Calculated properties

When BeCo₂Ge₂ in P3̄m1, No. 164 is calculated with r²SCAN, the total magnetic moment per atom is 0.00 μB/atom.
We ran r²SCAN on H₃TaTi in Cmmm, No. 65 and found that its total magnetic moment per atom is 0.00 μB/atom.
We ran r²SCAN on AlBe₃LiS₅ in Pna2₁, No. 33 and found that its total magnetic moment per atom is 0.00 μB/atom.
We ran HSE06 on BaCaPb in Pnma, No. 62 and found that its total magnetic moment per atom is 0.00 μB/atom.
When LiS₂Zr in P3̄m1, No. 164 is calculated with PBEsol, the total magnetic moment per atom is 0.00 μB/atom.
When Li3Er3Sb4 in I-43d is calculated with r²SCAN (remark: 4f moments left out), the total magnetic moment per atom is 0.00 μB/atom.
We ran r²SCAN on CaZn in Pm3̄m, No. 221 and found that its total magnetic moment per atom is 0.00 μB/atom.
We ran r²SCAN on MoW in Fd3̄m, No. 227 and found that its total magnetic moment per atom is 0.00 μB/atom.